DFT results

## TiSn2O4 (space group P42/mbc)
r2SCAN+rVV10 results
theoretical density: 5.46 g/cm3
energy relative to the most stable decomposition products: 23 meV per atom
energy of cohesion: 5.55 eV/atom

## tetragonal Y3Ni4B4C3 (space group I4/mmm, #139)
r2SCAN, for the best-conducting or the mean polarisation results
remark: above a zero of ε1 at 1.38 eV that is too damped to count
energy of the lowest-lying plasmon mode for the most conducting or the mean polarization: 18.90 eV

## monoclinic VWSb4 (space group Cm, #8)
PBEsol results
ΔEf: 0.02 eV/atom

## tetragonal MnCu4 (space group I4/m, #87)
r2SCAN results
logarithmic volume derivative of the magnetic moment: 0.37
bulk modulus under hydrostatic loading: 143 GPa

## AgMg2AlSe4 (space group I-42m), Al on Mg's site, in the growth that favours it most
r2SCAN+rVV10 with HSE06 band edges results
defect formation energy ΔHD,q (q = +1, EF = EV): -1.09 eV
defect formation energy ΔHD,q (q = 0, EF = EV): 1.77 eV
defect formation energy ΔHD,q (q = -1, EF = EV): 4.66 eV

## rhombohedral SrPa(BO3)2 (space group R-3, #148)
r2SCAN results
ΔEf: -3.16 eV/atom

## cubic Ni3PtN (space group Pm-3m, #221)
r2SCAN results
ΔEf: -0.03 eV/atom

## triclinic TaSb3O8 (space group P1, #1)
r2SCAN results
electron DOS effective mass: 1.2 m_0
NC (300 K): 3.2e+19 cm^-3
CB1–CB2 separation: 0.62 eV
hole eff. mass: 6.0 m_0
hole DOS effective mass: 5.8 m_0
effective density of states in the valence band at 300 K: 3.5e+20 cm^-3